Ba2ZnAl (R3m) | HISS | cell volume (hexagonal axes, 12 atoms): 512.8 Å³
layered lithium cobalt oxide | BLYP | cell volume V (hexagonal axes): 101.9 Å³ | number of formula units Z: 3
RbKPdP2 (Cmcm) | r²SCAN+rVV10 | cell volume (Z = 4): 528.0 Å³
NaCl-type AmAs | DFT (r2SCAN) | volume of the unit cell: 211.9 Å³ | number of atoms in the cell: 8 | volume per atom: 26.48 Å³
ScSb2Te2 (R-3m) | r²SCAN+rVV10 | unit cell volume (hexagonal axes): 456.4 Å³ | number of formula units Z: 3
monoclinic tungsten dioxide (P2_1/c) | DFT (r2SCAN) | unit cell volume (Z = 4): 133.1 Å³ | volume per atom: 11.09 Å³
MoVPt2S8 (P2) | rev-vdW-DF2 | volume of the unit cell: 219.0 Å³ | number of formula units Z: 1
MgAl2ZrN4 (R-3m) | DFT (r2SCAN) | volume of the unit cell (hexagonal axes, Z = 3): 269.0 Å³ | volume per atom: 11.21 Å³
TiMo5 (Cmmm) | hybrid DFT (HSE06) | unit cell volume: 184.4 Å³ | number of atoms in the cell: 12
hexagonal perovskite barium vanadium sulfide | MACE-MPA-0 (machine-learned potential) | cell volume V (Z = 2): 219.5 Å³
Al4AsSb3 (I-42m) | DFT (PBEsol) | volume of the unit cell: 439.4 Å³ | number of formula units Z: 2
PbAg2S2 (P-3m1) | PET-MAD-S 1.6 (machine-learned potential) | unit cell volume: 112.3 Å³ | number of atoms in the cell: 5
CaIr3B2 (P6/mmm) | DFT (r2SCAN) | cell volume V: 79.56 Å³ | number of atoms in the cell: 6 | volume per atom: 13.26 Å³
Pb7SnSe8 (Fm-3m) | SOGGA | unit cell volume (64 atoms): 1774 Å³ | volume per atom: 27.72 Å³
Zr4Co3Al16 (P4/mmm) | DFT (r2SCAN) | conventional cell volume (Z = 1): 369.6 Å³
TaIr3Al2 (P-3m1) | DFT (r2SCAN) | unit cell volume (6 atoms): 88.50 Å³ | volume per atom: 14.75 Å³
Na3Ca3AsSb2 (P-62m) | hybrid DFT (HSE06) | volume of the conventional unit cell (9 atoms): 247.6 Å³
Li8AlSn (R-3m) | DFT (r2SCAN) | unit cell volume (hexagonal axes, 30 atoms): 531.9 Å³ | volume per atom: 17.73 Å³
Ba2I3Br (P-3m1) | PET-MAD-S 1.6 (machine-learned potential) | cell volume V: 239.8 Å³ | number of formula units Z: 1 | volume per atom: 39.96 Å³
Al2AsSb (R3m) | MACE-MPA-0 (machine-learned potential) | unit cell volume (hexagonal axes): 316.2 Å³ | number of formula units Z: 3 | volume per atom: 26.35 Å³
VFe8 (I4/mmm) | MACE-MPA-0 (machine-learned potential) | unit cell volume: 215.4 Å³ | number of formula units Z: 2
Sc2SnS (R-3m) | r²SCAN+rVV10 | cell volume (hexagonal axes): 246.7 Å³ | number of formula units Z: 3
MgIrSi2 (Cmcm) | DFT (r2SCAN) | unit cell volume (16 atoms): 244.2 Å³
TiFeNi6 (P4/mmm) | DFT (r2SCAN) | cell volume V: 89.04 Å³ | number of atoms in the cell: 8 | volume per atom: 11.13 Å³